Calculated properties

| Formula | Space group | Case | Method | Remark | Result |
|---|---|---|---|---|---|
| CsU2O6 | P-1 | - | r²SCAN+U | - | calculated whole band gap of the insulating spin 1.29 eV |
| P42/mnm MgF2(110) on Pn-3m SiC2N4(110) | - | - | r²SCAN+rVV10 | - | shortest distance across 2.19 Å |
| ScHfPt4In2 | P-6m2 | - | r2SCAN | - | states at the Fermi level 0.55 per eV per atom |
| K3GeTe3 | #14 | temperature: 300 | Boltzmann equation in PET-MAD, on a structure that the potential relaxed and DFT didn't | - | mean width of the phonons, as a share of their frequency, at 300 K by the Boltzmann equation in a learned potential 8.50 % |
| LuCOB | #8 | hole carriers | r²SCAN with spin–orbit coupling | The holes are so heavy that they may hop rather than move in bands, which the calculation assumes | Seebeck coefficient at 900 K (doping 1e+18 per cm³) 850 μV/K; Seebeck coefficient at 900 K (doping 1e+19 per cm³) 652 μV/K; Seebeck coefficient at 900 K (doping 1e+20 per cm³) 454 μV/K; Seebeck coefficient at 900 K (doping 1e+21 per cm³) 256 μV/K |
| Cu2CdGeTeS3 | #8 | N-for-S substitution (N_S), 2a site at x = 0.88, y = 0, z = 0.73, growth conditions giving the lowest defect formation energy | r²SCAN with HSE06 band edges | - | formation energy with Fermi level in mid gap 2.29 eV |
| strontium thiocyanate | #15 | - | r2SCAN | - | band edge's slope at 300 K (conduction edge at a fixed lattice) -0.77 meV/K; band edge's zero point shift (conduction edge at a fixed lattice) -233 meV; band edge's shift at 300 K (conduction edge at a fixed lattice) -391 meV |
| TbMoO4F | P21/c | - | r2SCAN | - | elastic constant (C46) 4.6 GPa |